Computed values

According to WC, hexagonal Na3Sb [P63/mmc] has a hole conductivity effective mass (directional harmonic mean) of 0.189 m₀.